First-principles data

crystal & symmetry & system & method & remark & calculated band gap [eV] & experimental value \\
\hline
BaSrPt2Ge6 & No. 38 & [001] axis strained uniaxially by -1.5% & optB86b-vdW & - & 0.00 & - \\
Al3B4P5As2 & No. 44 & - & HSE & - & 0.58 & - \\
CsVS3 & - & (100) film, about 10 Å thick (on the ordered crystal's own axes), with O for the outermost S & GGA-PBEsol & - & 0.21 & - \\
TaNb2Te4S2 & No. 156 & - & HSE & - & 0.00 & - \\
La2Bi2Ti3O12 & No. 42 & - & GW (G0W0@r2SCAN) & - & 3.98 & - \\
K2NaAgF6 & No. 225 & - & GGA-PBEsol & doubtful: a missing or small moment may come from starting with too little spin, or none & 0.00 & - \\
Sc2Ni9Ga & No. 123 & +2.4% biaxial (001) strain at constant perpendicular cell length & GGA-PBEsol & - & 0.00 & - \\
LaH3 & P63/mmc & - & r²SCAN & - & 0.88 & LaH3 (Fm-3m): optical gap 1.87 eV \\
Al2SiO5 & Pnnm & - & GW (G0W0@r2SCAN) & - & 8.40 & band gap 9.2 eV (andalusite, 300 K, normal-incidence specular reflectance) \\
Hg2Zn3Se5 & No. 44 & - & HSE & - & 1.16 & - \\
Y3Ni2Ru & No. 123 & - & r²SCAN & - & 0.00 & - \\
Sc2Zr2O7 & No. 227 & - & HSE & - & 3.38 & - \\
CdGa4Sb4S & No. 160 & - & GW (G0W0@r2SCAN) & - & 0.74 & - \\
Li2PbHfF8 & I-4 & - & PBE0 & - & 8.06 & - \\
Co3Si & Pm-3m & +1.5% biaxial strain in the (111) plane & GGA-PBEsol & - & 0.00 & unstrained Co3Si (phase not stated): band gap 0 eV (metallic, no gap) \\
MnNpF6 & No. 225 & - & HSE & - & 3.64 & - \\